compound; functional; remark; result
junction between Al0.1875Ga0.8125N and In0.1875Ga0.8125N, coherently strained to (0001)-oriented Al0.1875Ga0.8125N; HSE06 + spin-orbit coupling; this method failed a lab check: barrier for holes; ΔEv (Al0.1875Ga0.8125N relative to In0.1875Ga0.8125N) -0.445 eV
junction between Sr0.5Pb0.5HfO3 and SrHfO3, coherently strained to (001)-oriented Sr0.5Pb0.5HfO3; a dielectric-dependent hybrid + spin-orbit coupling; -; "ΔEv (Sr0.5Pb0.5HfO3 relative to SrHfO3) 1.21 eV; calculated band gap of Sr0.5Pb0.5HfO3 4.27 eV; calculated band gap of SrHfO3 6.44 eV"
junction between LaScO3 and BaTiO3, coherently strained to (001)-oriented BaTiO3; a dielectric-dependent hybrid + spin-orbit coupling; -; "ΔEv (LaScO3 relative to BaTiO3) -0.210 eV; calculated band gap of LaScO3 6.198 eV; calculated band gap of BaTiO3 3.187 eV"
InP/In0.3125Al0.6875P0.5625Sb0.4375 on InP(001); HSE06 + spin-orbit coupling; -; "ΔEv (InP relative to In0.3125Al0.6875P0.5625Sb0.4375) -0.448 eV; calculated band gap of InP 1.384 eV; calculated band gap of In0.3125Al0.6875P0.5625Sb0.4375 1.467 eV"